Simulation summary

Formula; Symmetry; Functional; Result
Au2 Ba1 Mg1 Sn1; I-4m2, No. 119; r2SCAN; "Ba-site V_zz 5.93 ×10²¹ V/m²; EFG asymmetry parameter η at the Ba site 0.00; Ba quadrupolar coupling constant C_Q (absolute value) 33.8 MHz; highest ν_NQR(Ba) 16.9 MHz; Mg-site V_zz 1.00 ×10²¹ V/m²; EFG asymmetry parameter η at the Mg site 0.00"
La1 Mn1 O4; P2_1/c, No. 14; r²SCAN+U; "La-site V_zz 10.9 ×10²¹ V/m²; EFG asymmetry parameter η at the La site 0.38; La quadrupolar coupling constant C_Q (absolute value) 54.2 MHz; highest ν_NQR(La) 11.4 MHz; Mn-site V_zz -3.94 ×10²¹ V/m²; EFG asymmetry parameter η at the Mn site 0.59"
La2 O1 Si2 Y2; I4/mmm, No. 139; r2SCAN; "Si-site V_zz -0.82 ×10²¹ V/m²; EFG asymmetry parameter η at the Si site 0.00; O-site V_zz 3.50 ×10²¹ V/m²; EFG asymmetry parameter η at the O site 0.00; O quadrupolar coupling constant C_Q (absolute value) 2.17 MHz; highest ν_NQR(O) 0.650 MHz"
Al3 Au2 Mg2; C2/m, No. 12; r2SCAN; "Mg-site V_zz -1.13 ×10²¹ V/m²; EFG asymmetry parameter η at the Mg site 0.63; Mg quadrupolar coupling constant C_Q (absolute value) 5.45 MHz; highest ν_NQR(Mg) 1.53 MHz"
Al1 Pd6 Sc5; Immm, No. 71; r2SCAN; "Al-site V_zz -0.31 ×10²¹ V/m²; EFG asymmetry parameter η at the Al site 0.72; Al quadrupolar coupling constant C_Q (absolute value) 1.09 MHz; highest ν_NQR(Al) 0.301 MHz"
In1 S4 Y6; Cmcm, No. 63; r2SCAN; "In-site V_zz 6.80 ×10²¹ V/m²; EFG asymmetry parameter η at the In site 0.33; In quadrupolar coupling constant C_Q (absolute value) 127 MHz; highest ν_NQR(In) 21.0 MHz"
Ca1 Sb2 Sn1; I4/mcm, No. 140; r²SCAN+rVV10; "Ca-site V_zz 0.33 ×10²¹ V/m²; EFG asymmetry parameter η at the Ca site 0.00; Ca quadrupolar coupling constant C_Q (absolute value) 0.330 MHz; highest ν_NQR(Ca) 0.071 MHz; Sn-site V_zz 1.35 ×10²¹ V/m²; EFG asymmetry parameter η at the Sn site 0.00"
Bi6 Ca1 Sc5; C2/m, No. 12; r²SCAN+rVV10; "Ca-site V_zz -0.10 ×10²¹ V/m²; EFG asymmetry parameter η at the Ca site 0.70; Ca quadrupolar coupling constant C_Q (absolute value) 0.100 MHz; highest ν_NQR(Ca) 0.020 MHz"
O1 Pd1 Ti3; Pm-3m, No. 221; r2SCAN; "Ti-site V_zz -1.52 ×10²¹ V/m²; EFG asymmetry parameter η at the Ti site 0.00; Ti quadrupolar coupling constant C_Q (absolute value) 9.05 MHz; highest ν_NQR(Ti) 1.94 MHz; Pd-site V_zz 0.00 ×10²¹ V/m²; O-site V_zz 0.00 ×10²¹ V/m²"
Br6 Rb1 Sn1 Tm1; P312, No. 149; r²SCAN+rVV10; "Rb-site V_zz -0.045 ×10²¹ V/m²; EFG asymmetry parameter η at the Rb site 0.00; Rb quadrupolar coupling constant C_Q (absolute value) 0.146 MHz; highest ν_NQR(Rb) 0.073 MHz; Sn-site V_zz 0.70 ×10²¹ V/m²; EFG asymmetry parameter η at the Sn site 0.00"
Au1 Br6 Cu1 Rb1; P1, No. 1; r²SCAN+U+rVV10; "Rb-site V_zz 3.20 ×10²¹ V/m²; EFG asymmetry parameter η at the Rb site 0.65; Rb quadrupolar coupling constant C_Q (absolute value) 10.3 MHz; highest ν_NQR(Rb) 5.52 MHz; Cu-site V_zz -8.60 ×10²¹ V/m²; EFG asymmetry parameter η at the Cu site 0.24"
F7 In1 Sr2; P2_1/c, No. 14; r2SCAN; "In-site V_zz -3.80 ×10²¹ V/m²; EFG asymmetry parameter η at the In site 0.32; In quadrupolar coupling constant C_Q (absolute value) 71.0 MHz; highest ν_NQR(In) 11.7 MHz"
Ag1 Sn8 Sr2; P4/mmm, No. 123; r2SCAN; "Sr-site V_zz -0.45 ×10²¹ V/m²; EFG asymmetry parameter η at the Sr site 0.00; Sr quadrupolar coupling constant C_Q (absolute value) 3.29 MHz; highest ν_NQR(Sr) 0.549 MHz"
Cs1 Gd1 Hg1 Se3; Cmcm, No. 63; r²SCAN+rVV10; "Cs-site V_zz 5.16 ×10²¹ V/m²; EFG asymmetry parameter η at the Cs site 0.02; Cs quadrupolar coupling constant C_Q (absolute value) 0.428 MHz; highest ν_NQR(Cs) 0.092 MHz; Gd-site V_zz 7.17 ×10²¹ V/m²"
C1 K5 O3 Se3 Tl1; P-1, No. 2; r2SCAN; "Tl-site V_zz 21.9 ×10²¹ V/m²; EFG asymmetry parameter η at the Tl site 0.62; C-site V_zz 3.04 ×10²¹ V/m²; EFG asymmetry parameter η at the C site 0.08"
Cl8 Cs1 Fe2 Tl1; C2/m, No. 12; r²SCAN+U+rVV10; "Fe-site V_zz -1.82 ×10²¹ V/m²; EFG asymmetry parameter η at the Fe site 0.24"